DFT (r2SCAN) run on Pd2InSe3 [P-3m1] finished: shear modulus of elasticity = 23.0 GPa, Young's modulus = 60.7 GPa, Poisson's ratio ν = 0.32, theoretical density = 7.38 g/cc, bulk modulus = 55.5 GPa, universal anisotropy = 1.8
r2SCAN+rVV10 run on RbAuTe [Pmma] finished: shear modulus of elasticity = 9.5 GPa, Young's modulus = 24.3 GPa, Poisson's ratio ν = 0.29, theoretical density = 6.41 g/cc, bulk modulus = 18.4 GPa, universal anisotropy = 1.0
DFT (r2SCAN) run on Zr3Ni8Zn [R3m] finished: shear modulus of elasticity = 78.0 GPa, Young's modulus = 205 GPa, Poisson's ratio ν = 0.31, theoretical density = 8.47 g/cc, bulk modulus = 182 GPa, universal anisotropy = 0.17
DFT (r2SCAN) run on MnCoRhGa [F-43m] finished: shear modulus of elasticity = 82.8 GPa, Young's modulus = 214 GPa, Poisson's ratio ν = 0.29, theoretical density = 9.14 g/cc, bulk modulus = 169 GPa, universal anisotropy = 1.3
DFT (r2SCAN) run on CuAlSeS [Cc] finished: shear modulus of elasticity = 35 GPa, Young's modulus = 91 GPa
DFT (r2SCAN) run on Ni3AuC [Pm-3m] finished: shear modulus of elasticity = 71.8 GPa, Young's modulus = 194 GPa, Poisson's ratio ν = 0.35, theoretical density = 11.6 g/cc, bulk modulus = 222 GPa, universal anisotropy = 0.29
DFT (r2SCAN) run on LaTaNi2Si2 [P-6m2] finished: shear modulus of elasticity = 82 GPa, Young's modulus = 207 GPa
r2SCAN+rVV10 run on TaNCl2 [C2/m] finished: shear modulus of elasticity = 10 GPa, Young's modulus = 25 GPa
DFT (r2SCAN) run on Sr3Rh7B2 [R-3m] finished: shear modulus of elasticity = 50.2 GPa, Young's modulus = 133 GPa, Poisson's ratio ν = 0.33, theoretical density = 8.42 g/cc, bulk modulus = 127 GPa, universal anisotropy = 0.56
DFT (r2SCAN) run on CeHf7O16 [P-1] finished: shear modulus of elasticity = 85 GPa, Young's modulus = 224 GPa
DFT (r2SCAN) run on Ni2GaAl3O8 [P4122] finished: shear modulus of elasticity = 112 GPa
DFT (r2SCAN) run on Pt9In2Bi [P4/mmm] finished: shear modulus of elasticity = 59.3 GPa, Young's modulus = 162 GPa, Poisson's ratio ν = 0.37, theoretical density = 18.3 g/cc, bulk modulus = 207 GPa, universal anisotropy = 0.17
DFT (r2SCAN) run on LaY3Al8 [P3m1] finished: shear modulus of elasticity = 60.1 GPa, Young's modulus = 144 GPa, Poisson's ratio ν = 0.20, theoretical density = 4.13 g/cc, bulk modulus = 79.3 GPa, universal anisotropy = 0.09
r2SCAN+rVV10 run on Ba2YScTe5 [Cmc21] finished: shear modulus of elasticity = 18.7 GPa, Young's modulus = 47.9 GPa, Poisson's ratio ν = 0.28, theoretical density = 5.42 g/cc, bulk modulus = 35.4 GPa, universal anisotropy = 0.41
DFT (r2SCAN) run on Sr2MgIr4Ga3 [P-4m2] finished: shear modulus of elasticity = 42.1 GPa, Young's modulus = 113 GPa, Poisson's ratio ν = 0.34, theoretical density = 10.2 g/cc, bulk modulus = 114 GPa, universal anisotropy = 0.22
r2SCAN+rVV10 run on C12H7Br3O [P-1] finished: shear modulus of elasticity = 3.6 GPa, Young's modulus = 9.6 GPa, Poisson's ratio ν = 0.35, theoretical density = 2.28 g/cc, bulk modulus = 10.0 GPa, universal anisotropy = 9.5